[r2SCAN+rVV10] C₂H₅LiO₂ in Pbca: E_hull = 166 meV/atom, crystal binding energy relative to isolated atoms = 4.18 eV per atom, crystal density = 1.45 g cm⁻³
[r2SCAN+rVV10] 1T-ZrTe₂ in P3̄m1: bulk modulus B_0 = 27 GPa
[r2SCAN+rVV10] Fr₃NaBr₄ in Cmmm: hole effective mass along [010] = 0.79 m0, hole effective mass along c = 4.8 m0, effective hole mass parallel to a = 5.1 m0
[r²SCAN] Ca2Sc3Ge3 in P63/mcm: calculated electronic band gap = 0.00 eV
[r2SCAN+rVV10 with HSE06 band edges] trigonal La₂O₃(011̄1)/tetragonal Th₂N₂Te(101) junction: valence-band offset (film minus the substrate) = -2.65 eV, conduction-band offset (film minus the substrate) = 0.580 eV
[PET-OMAD-S (machine-learned potential)] MgBeZn₂Se₄ in R3m: C44 = 21.60 GPa, Poisson's ratio ν_H in the Hill approximation = 0.312, longitudinal wave speed c_L in a polycrystal = 4.537 km s⁻¹, transverse sound velocity v_t of the polycrystalline aggregate = 2.372 km s⁻¹, Debye temperature from elastic constants = 282.6 K
[GGA-PBEsol] Ti3Ir2NiZnAl2 in Amm2: minimum optical phonon frequency ω_min at the Γ point (imaginary modes negative) = 94.36 cm⁻¹
[r²SCAN] MgNi₂Ge in Cmcm: spectral extent of optical hyperbolicity = 0.00 eV, avg. Im ε_inter for λ from 800 to 2500 nm = 32
[r2SCAN+rVV10 with HSE06 band edges] orthorhombic Ba₂ZnSb₂(011)/rhombohedral CaGa₂As₂(112̄0) junction: valence-band offset (film minus the substrate) = -0.37 eV, conduction-band offset (film minus the substrate) = -0.15 eV
[r²SCAN] Li2PbMgO4 in I-4m2: in-plane (ab) electron effective mass = 0.50 m0, electron mass parallel to the c-axis = 0.64 m0
[r2SCAN+rVV10] C₁₂H₂₄CuN₁₀O₈ in P1̄: elastic stiffness C24 = 22.1 GPa, elastic stiffness C25 = 1.8 GPa, elastic stiffness C26 = 0.7 GPa, elastic stiffness C34 = 26.2 GPa, elastic stiffness C35 = 3.0 GPa, elastic stiffness C36 = 0.9 GPa
[HSE] (010) ordered Ga₀.₆Al₀.₄As₀.₆Sb₀.₄ surface in Cm, 8.3 Å film: calculated electronic band gap = 1.44 eV
[r²SCAN] ScIrPdSn in F4̄3m (remark: metallic, and in good metals electrons carry most of the heat): bulk modulus divided by modulus of rigidity = 4.67, longitudinal sound velocity v_L = 4.36 km s⁻¹, speed of sound (transverse waves) = 1.78 km s⁻¹, mean acoustic wave velocity = 2.01 km s⁻¹, Debye temp. = 233 K, κ_min = 0.66 W/(m·K)
[r²SCAN] Zr₃N₄ in R3̄m: root-mean-square displacement of Zr along one axis at 298 K = 0.069 Å, root-mean-square displacement of N along one axis at 298 K = 0.074 Å
[r²SCAN] Ba₂RhC₂ in P3̄m1: occupation n_5p per Ba atom = 6.0, occupied Ba 5p band center relative to the Fermi level = -14.42 eV, occupation n_4d per Rh atom = 8.6, occupied Rh 4d band center relative to the Fermi level = -2.58 eV, occupation n_2p per C atom = 3.4, occupied C 2p band center relative to the Fermi level = -5.14 eV
[r2SCAN with HSE06 band edges] NiSb on an InP(100) substrate (remark: this method failed a lab check: a barrier's change between two contacts on one III–V crystal; this method failed a lab check: a barrier's change between two nitrides or other such compounds on Si or Ge): Φ_Bn = 0.35 eV, Φ_Bp = 0.99 eV
[HSE] ordered In₀.₂Ga₀.₈P₀.₄As₀.₆ in R3m, at 3 GPa: volume = 22.1 Å^3/atom
[HSE] (112) Ba₂Ca₂BiSbS surface in I4mm, outermost layer a half layer of Ca, subsurface Ba and Sb, from the bulk band edges: surface electron affinity = 1.72 eV
[r2SCAN shifted to the HSE06 gap] Fr₂BaP₂O₆ in R3̄m: RI (long-wavelength limit) = 1.73, electronic part of the relative permittivity (ε_el) = 2.99, refractive index at 589 nm = 1.75, static electronic birefringence = 0.005, 589 nm birefringence = 0.004, reciprocal dispersive power = 54
[r2SCAN+U] Na₂Ti₃Cl₈ in C2/m: net spin moment = 0.15 μB per atom
[r²SCAN] Co3RhIr4 in Pmma: DOS at E_F with SOC = 0.98 per eV per atom, SOC-corrected cohesive energy = 5.54 eV per atom
[r²SCAN] Sr₂Au₅Sn₃ in Ibam: partial DOS of Sr 4d states at E_F per eV and Sr atom = 0.42, partial DOS of Au 5d states at E_F per eV and Au atom = 0.092, partial DOS of Sn 5s states at E_F per eV and Sn atom = 0.055, partial DOS of Sn 5p states at E_F per eV and Sn atom = 0.52
[LDA] MgHgS2 in R3m: volume = 23.2 Å^3/atom
[r2SCAN with HSE06 band edges] Ca₄P₆O₁₉ in P1̄, S dopant on an O site, site 2i at 0.18 0.97 0.44: PL band width W(300 K) for electron capture by the +1 state = 0.73 eV
[r²SCAN] Sr₂Ca₆Mg in P6̄m2: ρλ along the worst axis = 58.6 ×10⁻¹⁶ Ω m², charge-current spin polarization P_j = 36 %
[r2SCAN+rVV10] fcc Pd(111) on a tetragonal Mo₅Si₃(110) substrate: work of separation = 4.68 J m-2, shortest nearest-neighbor distance across the interface = 2.45 Å, contact potential difference V_CPD = 0.74 eV
[r2SCAN+rVV10] C₂₆H₃₀I₆N₄S₂ in P1̄: V_zz(S) = 27.2 ×10²¹ V/m², EFG asymmetry parameter η at the S site = 0.67, abs(C_Q) for S = 45.6 MHz, S NQR frequency ν_NQR (highest line) = 24.5 MHz
[r2SCAN+rVV10 with HSE06 band edges] orthorhombic TiP₂S₆(100)/olivine-type BeAl₂O₄(101) junction: valence-band offset (film minus the substrate) = 2.06 eV, conduction-band offset (film minus the substrate) = -4.02 eV
[r²SCAN] Sc3Mg2Ni2 in Cmmm: N(E_F) = 0.62 per eV per atom
[r²SCAN] ScNbO₄ in C2/c: bulk modulus B_0 = 166 GPa
[r²SCAN] Fe₇Co₃Al₁₀ in P2/m: largest atomic magnetic moment = 2.01 μB, net magnetization = 0.00 T, Fermi-level spin polarization magnitude = 0.00 %
[GGA-PBEsol] IrNiCu₃Al₅ in Cm, +4.5% shear strain between [100] and [010]: density of states within about 0.2 eV of the Fermi energy = 0.315 states/eV per atom, E(ε) − E(0) = 6.832 meV/atom, shear stress τ = 3.522 GPa